| compound | space group | functional | result |
|---|---|---|---|
| La4Ir | I41/amd | optB86b-vdW | unit cell volume 668.8 Å³; number of formula units Z 4 |
| BaBON | P21/c | DFT-r2SCAN | unit cell volume (Z = 12) 716.2 Å³; volume per atom 14.92 Å³ |
| Ru4ScZr3 | Im-3m | PET-OMAD-S (machine-learned potential) | unit-cell volume (Z = 2) 264.9 Å³ |
| Pd9Mn2Zr | P4/mmm | DFT-PBEsol | volume of the unit cell 177.2 Å³; number of atoms in the cell 12 |
| AgH3NBr | P2_1/m | r²SCAN+D3(BJ)-ATM | unit cell volume (12 atoms) 163.0 Å³ |
| α-lead fluoride | - | DFT-PBEsol | cell volume 189.8 Å³; number of formula units Z 4; volume per atom 15.82 Å³ |
| Fe9V2Zr | R-3m | DFT-r2SCAN | volume of the conventional unit cell (hexagonal axes) 478.4 Å³; number of formula units Z 3 |
| H8PNF2 | F-43m | DFT (LDA) | cell volume 335.9 Å³; number of formula units Z 4 |